DFT results

According to r2SCAN, MgInF3 (Pm-3m) has a hull distance of 95 meV/atom, a cohesion energy of 4.30 eV atom⁻¹ and a ρ_calc of 4.82 g cm⁻³. According to PBEsol, RhPt2Al3 (P4/mmm) has a lowest optical-branch frequency at the BZ center (negative for an imaginary mode) of 52.54 1/cm. At the r2SCAN level, cubic CsPbF3 shows a formation energy per atom of -2.70 eV atom⁻¹. At the r2SCAN+rVV10 level, I-42d CuAlSe2(110) on F-43m SiC(110) shows an ideal work of separation of 1.55 J m⁻², a minimum distance across the interface d_min of 1.93 Å and an interface dipole of -0.402 eV. According to r2SCAN, MgTi4Co5 (P4/mmm) has a bulk elastic modulus of 129 GPa. According to r2SCAN+rVV10, KLaSiS4 (P2_1) has a V/N of 25.4 Å³ per atom. According to r2SCAN, Ba2ZrHfO6 (P4/mmm) has a V/N of 14.7 Å³ per atom. At the rMS-RPBEl level, BaMn2PAs (I4mm) shows a mean density of states in a window of roughly ±0.2 eV centred on EF of 0.601 states/eV per atom, a spin polarization ratio near the Fermi energy of -18.31 % and a maximum site-projected spin moment of 1.942 μB. At the r2SCAN level, Sc2TiN3 (I4/mmm) shows an a-axis length of 3.117 Å, a length of lattice vector c of 13.17 Å, a ρ_calc of 4.668 g cm⁻³ and a mean distance to the closest neighbouring atom of 2.146 Å. According to r2SCAN+rVV10 with HSE06 band edges, W_i in 3R-WS2 (remark: further charges may be stable) has a (2+/+) CTL above the VBM of 0.34 eV, a (2+/+) CTL below the CBM of 1.27 eV, a (+/0) CTL above the VBM of 0.89 eV and a (+/0) CTL below the CBM of 0.72 eV. According to HSE06, Rb2LaYSe4 (P2/m) has a calculated energy gap of 2.84 eV. According to r2SCAN, Sr3AgAu3 (C2/m) has a C46 of 1.2 GPa. At the r2SCAN level, MgCdZn2S4 (I-42m) shows a high-frequency dielectric constant ε∞ (r2SCAN) of 4.97. According to PET-OMat-S (machine-learned potential), MnAgZnIn (P4mm) (-0.75% [110] uniaxial strain) (remark: doubtful: it relaxed to a cell whose proportions differ from the given one's by over 8%) has a lowest optical-branch frequency at the BZ center (negative for an imaginary mode) of 66.55 1/cm. According to r2SCAN, Pt2ZnIn2 (P-3m1) has a net magnetic moment μ of 0.00 μB/atom. According to r2SCAN with HSE06 band edges, Zn vacancy in CaZn3O4 (Cm) (site 2a at 0.24 0 0.89, in the growth that favours it most) (remark: further charges may be stable) has a formation energy E_f of the defect with charge +4 for a Fermi level at the top of the valence band of 2.20 eV, a formation energy E_f of the defect with charge +3 for a Fermi level at the top of the valence band of 1.94 eV, a formation energy E_f of the defect with charge +2 for a Fermi level at the top of the valence band of 2.20 eV, a formation energy E_f of the defect with charge 0 for a Fermi level at the top of the valence band of 3.69 eV, a formation energy E_f of the defect with charge -1 for a Fermi level at the top of the valence band of 4.65 eV and a formation energy E_f of the defect with charge -2 for a Fermi level at the top of the valence band of 6.32 eV. At the r2SCAN + SOC level, Cs3MnO4 (Imm2) shows a magnetocrystalline anisotropy energy per unit volume of 0.0061 MJ/m³, a magnetocrystalline anisotropy (MCA) of 0.0072 meV per magnetic atom and a spin-only saturation magnetization μ₀M_s of 0.12 T. According to HSE06, Mg2CdO3 (Cc) has an electronic dielectric constant of 3.27, a real part of the refractive index of 1.81, a Δn of 0.006, a reflectance in the transparent region below the gap of 0.083 and a clamped-ion polarisability of 8.11 Å³ per formula unit. At the r2SCAN level, ordered TiTa0.8Nb0.2 (C2/m) shows a bulk elastic modulus of 141 GPa. According to r2SCAN, BaY2ZnO5 (Pnma) has a bulk modulus B of 137 GPa. At the r2SCAN level, Ba2RuIrO6 (R-3m) shows a magnitude of ms(Ru) with SOC of 1.18 μB and a magnitude of ms(O) with SOC of 0.10 μB. According to HSE06, TlSrCeCl6 (P-31c) has a calculated lowest direct bandgap of 4.83 eV. At the r2SCAN level, Sr5MgSe5S (Cm) shows a ρ_calc of 4.293 g cm⁻³, a mean distance to the closest neighbouring atom of 2.945 Å, an a-axis length of 7.512 Å, a cell length b of 12.97 Å, a length of lattice vector c of 7.503 Å and a cell angle beta (conventional cell) of 109.8 degrees. At the r2SCANh level, Ta3O8 (Pmma) shows a formation energy per atom of -2.85 eV atom⁻¹. According to r2SCAN, KRa2ReO6 (P2_1/c) has a K 3p orbital occupancy per atom of 5.9, a K 3p-band center vs. VBM (occupied states) of -11.31 eV, a Re 5d orbital occupancy per atom of 3.8, a Re 5d-band center vs. VBM (occupied states) of -4.45 eV, an O 2p orbital occupancy per atom of 5.1 and an O 2p-band center vs. VBM (occupied states) of -1.79 eV. At the r2SCAN level, Cu2FeZr3S8 (R-3m) shows an average iron spin moment with its induced spin polarisation included of 4 μB. According to r2SCAN+rVV10 shifted to the HSE06 gap, LiTlY2Cl8 (P2/m) has a refractive index for 589 nm light polarised at an angle of 37° to the a-axis of 1.79, a refractive index n along [010] at λ = 589 nm of 1.86 and a refractive index at 589 nm at 42° to the c axis of 1.87. At the r2SCAN level, CaMg2MnH8 (P-3m1) shows a Mn 3d orbital occupancy per atom of 6.3, a Mn 3d-band center vs. VBM (occupied states) of -1.70 eV, a H 1s orbital occupancy per atom of 1.5 and a H 1s-band center vs. VBM (occupied states) of -4.01 eV. According to r2SCAN, CaPtAs (I4_1md) has a formation energy per atom of -1.15 eV atom⁻¹. According to HSE06 + SOC, holes in Al3BC (P63/mmc) has an absolute Seebeck coefficient S(T = 900 K) at doping level N = 1e+18 cm⁻³ of 562 μV/K, an absolute Seebeck coefficient S(T = 900 K) at doping level N = 1e+19 cm⁻³ of 473 μV/K, an absolute Seebeck coefficient S(T = 900 K) at doping level N = 1e+20 cm⁻³ of 278 μV/K and an absolute Seebeck coefficient S(T = 900 K) at doping level N = 1e+21 cm⁻³ of 100 μV/K. At the r2SCAN+DMFT at 600 K with a fixed double counting level, TmFe4B (P6/mmm) (remark: 4f levels left out; 4f moments left out) shows a magnetic-ion PDOS normalized to the total DOS at the poorer DMFT gap edge (0 when the gap is absent or determined by a wide band) of 0.00 % and a DMFT lasting moment m averaged over the Fe sites of 1.07 μB. According to PBEsol+DMFT, NbSi (P2_13) has a largest long-lived d-shell local moment in the paramagnetic state of 0.098 μB, a largest unscreened (instantaneous) d-shell local moment of 1.723 μB and a quasiparticle mass renormalization of 1.077.